Calculated properties

Task: estimate the r2SCAN+U result for InFe3Sr4O12 (space group Im-3m).
Answer: energy above hull (E_hull) 39 meV atom⁻¹, DOS at the Fermi level 0.09 per eV per atom, bare linear specific-heat coefficient γb 4.2 mJ/(mol K²) and mass density 5.73 g cm⁻³

Q: What does r2SCAN, harmonic give for Mg3TeO6 (space group R3)?
A: The band-edge frequency ratio f_upper/f_lower of the first phononic bandgap calculated with r2SCAN (1 if no gap exists) is 1.05, the zero-point energy (r2SCAN) is 76.5 meV atom⁻¹ and the vibrational entropy S_vib at 298 K (r2SCAN) is 147 J/(mol K).

Q: What does r²SCAN give for AlZn3Pt4Ca2 (space group P-4m2)?
A: The energy above hull (E_hull) is 45 meV atom⁻¹, the atomisation energy per atom is 4.34 eV/atom, the DOS at the Fermi level is 0.32 per eV per atom, the bare linear specific-heat coefficient γb is 7.5 mJ/(mol K²), the mass density is 9.77 g cm⁻³ and the formation enthalpy with spin-orbit coupling is -0.817 eV/atom.

Q: What does r²SCAN give for SrRhPd2Ga4 (space group R-3m)?
A: The energy above hull (E_hull) is 71 meV atom⁻¹, the atomisation energy per atom is 3.99 eV/atom, the DOS at the Fermi level is 0.41 per eV per atom, the bare linear specific-heat coefficient γb is 7.84 mJ/(mol K²) and the mass density is 7.70 g cm⁻³.

Q: What does r²SCAN give for Ga7Ta3 (space group C2/m)?
A: The energy above hull (E_hull) is 112 meV atom⁻¹, the atomisation energy per atom is 4.50 eV/atom, the DOS at the Fermi level is 0.31 per eV per atom, the bare linear specific-heat coefficient γb is 7.4 mJ/(mol K²), the mass density is 10.83 g cm⁻³ and the formation enthalpy with spin-orbit coupling is -0.127 eV/atom.

Task: estimate the r²SCAN result for Sc4SbS3 (space group P63/mmc).
Answer: energy above hull (E_hull) 38 meV atom⁻¹, atomisation energy per atom 5.28 eV/atom, DOS at the Fermi level 0.55 per eV per atom, bare linear specific-heat coefficient γb 10.40 mJ/(mol K²), mass density 4.26 g cm⁻³ and formation enthalpy with spin-orbit coupling -1.840 eV/atom

Q: What does PBEsol+DMFT give for IrTiSi (space group P-62m)?
A: The linear specific heat coefficient γ is 6.261 mJ/(mol K²).

Q: What does r²SCAN give for ZnNi3Ca2P4 (space group P-4m2)?
A: The energy above hull (E_hull) is 84 meV atom⁻¹, the atomisation energy per atom is 4.14 eV/atom, the DOS at the Fermi level is 0.31 per eV per atom, the bare linear specific-heat coefficient γb is 7.2 mJ/(mol K²) and the mass density is 4.94 g cm⁻³.